r2SCAN+U predicts that the (101̄1) surface plane of NiNaIO₆ [P312] (no spin) (remark: may be polar) has an E_surf of 0.8 J/m2.
r2SCAN meta-GGA predicts that the (213̄1) surface plane of ZnNiPr [P6̄2m] (no spin) has an E_surf of 1.2 J/m2.
SG4 gives the (100) surface of SrAu2ZnSn [I-4m2] (6.6 Å film) (remark: doubtful: it includes the strain energy of another functional's geometry) an E_surf of 0.9 J/m2.
r2SCAN meta-GGA gives the (100) surface of LiInAl4S8 [F-43m] (remark: may be polar) an E_surf of 0.5 J/m2.
r2SCAN meta-GGA predicts that the (011) surface of MnFeGe2 [P21] has an E_surf of 0.9 J/m2.
r2SCAN meta-GGA predicts that the (111) surface plane of PtBiCa₂O₆ [P2₁/c] (top layer O, then 3 O, O and Ca) has an E_surf of 1.0 J/m2.
r2SCAN meta-GGA gives the (101̄7) surface plane of WTa₃ZrScC₄ [R3m] an E_surf of 2.5 J/m2.
DFT-LDA predicts that the (112̄0) surface plane of AlInSc [P6̄m2] (7.0 Å film) (remark: doubtful: it includes the strain energy of another functional's geometry) has an E_surf of 1.2 J/m2.